Al3FeZr (No. 62); DFT-r2SCAN; average volume per atom: 16 Å^3/atom
SrMgVF6 (P-31c); r2SCAN+U; average on-site harmonic force constant for strontium: 124 N/m; average on-site harmonic force constant for magnesium: 202 N/m; average on-site harmonic force constant for vanadium: 269 N/m; average on-site harmonic force constant for fluorine: 107 N/m
Pd6CrV2 (No. 69); DFT-r2SCAN; Vzz at the V nucleus: -1.83 ×10²¹ V/m²; (Vxx − Vyy)/Vzz at the V site: 0.17; absolute value of the nuclear quadrupole coupling constant of vanadium: 2.29 MHz; highest nuclear quadrupole resonance frequency of vanadium: 0.490 MHz; Vzz at the Cr nucleus: 0.74 ×10²¹ V/m²; (Vxx − Vyy)/Vzz at the Cr site: 0.08
NiCa2AsO6 (No. 11); r2SCAN+U; me*: 3.80 m_e
Cu2BaSi (No. 59); DFT-r2SCAN; Ba 5p PDOS per atom integrated over occupied states: 6.0; mean energy of the filled barium 5p states measured from the Fermi level: -14.15 eV; Cu 3d PDOS per atom integrated over occupied states: 9.8; mean energy of the filled copper 3d states measured from the Fermi level: -3.49 eV; Si 3p PDOS per atom integrated over occupied states: 3.9; mean energy of the filled silicon 3p states measured from the Fermi level: -2.93 eV
Ru2FeW (No. 123); DFT-r2SCAN; enthalpy of formation: 0.1 eV atom⁻¹
Zn2MgS2Te (No. 44), (100) surface plane, 8.0 Å thick film; HISS; computed minimum vertical band gap: 3.034 eV
Cd2SrK3Cl9 (No. 164); r2SCAN+rVV10; electron DOS mass mde: 0.40 m_e; CB effective density of states at 300 K: 6.3e+18 per cm³; energy difference between the first and second conduction bands: 1.53 eV; hole eff. mass: 1.3 m_e; DOS effective mass m*_DOS (holes): 6.4 m_e; effective valence band density of states (300 K): 4.1e+20 per cm³
ScLiGe2O6 (No. 14); DFT-HSE06; ε_inf: 3.19; optical refractive index: 1.79; n_max − n_min: 0.005; sub-bandgap reflectance: 0.080; optical polarizability: 11.8 Å³ per formula unit
Ag7MnO12 (F-43m), (110) surface, no spin; DFT-r2SCAN; E_surf: 0.7 J/m2
Al4NPAs2 (P-42m), -1% biaxial strain in the (001) plane; DFT-PBEsol (remark: without LO-TO splitting); top zone-centre optical mode: 510 1/cm
Zr3B4Bi2 (No. 164); r2SCAN+rVV10; crystal density: 8.41 g/cm³; E_coh: 6.14 eV atom⁻¹; DOS at the Fermi level: 0.237 per eV per atom
Al3Ni2La (No. 63), (110) surface plane, terminated by Al over La; DFT-r2SCAN; E_surf: 1.6 J/m2
MnCrSb2 (No. 164); DFT-r2SCAN; Re(ε) at 633 nm: 2.8; Im(ε) at 633 nm: 15
C28H30N4NiO8 (P-1); r2SCAN+rVV10 shifted to the HSE06 gap; threshold energy for direct absorption of 1 per micrometer: 4.16 eV; computed absorption onset energy minus bandgap: 0.56 eV; threshold energy for direct absorption of 10 per micrometer: 5.30 eV; 589 nm absorption coefficient due to k-conserving transitions: 0.00 per μm; η_max of an ideal 0.5 μm thick solar cell (direct transitions only): 0.1 %
SnGeBi4Te8 (No. 10), two-dimensional crystal, 2-layer; DFT-r2SCAN; surface electron affinity: 4.2 eV
Bi(SeO3)Br (P212121); DFT-r2SCAN; energy above hull (E_hull): 0.0 meV/atom; E_coh: 3.46 eV atom⁻¹; crystal density: 5.90 g/cm³; ΔEf with SOC: -0.933 eV atom⁻¹
barium disilicate (No. 15), vacant O site, Wyckoff position 4e at (0, 0.77, 0.25); DD-RSH-CAM (remark: further charges may be stable); (+2/0) charge transition level above the VBM: 5.70 eV; (+2/0) charge transition level below the CBM: 3.42 eV
Ca4SbBr5 (No. 12); DFT-HSE06; computed direct band gap: 2.06 eV; computed Eg^SOC: 1.97 eV; computed Eg^dir (with SOC): 2.02 eV
FeP2O7 (No. 12); r2SCAN+U shifted to the HSE06 gap; long-wavelength limit of the optical refractive index n∞: 1.79; ε_inf: 3.19; n at 589 nm: 2.05; birefringence in the long-wavelength limit: 0.224; birefringence at 589 nm: 0.700; threshold energy for direct absorption of 1 per micrometer: 2.10 eV
PaScLiS4 (No. 74); DFT-HSE06; computed direct band gap: 1.39 eV
Rb2MoO6Se (No. 62), 300 K; DFT-r2SCAN; median heat-carrier MFP: 3.1 nm; median group velocity vg of the heat carriers: 1.8 km s⁻¹
Mo2Se3S (No. 187); r2SCAN+rVV10; energy spacing of the two uppermost valence bands: 0.01 eV
Th2CBr3 (C2/m); r2SCAN+rVV10; nearest-neighbour bond length d(Th–C): 2.36 angstrom; nearest-neighbour bond length d(Th–Br): 3.01 angstrom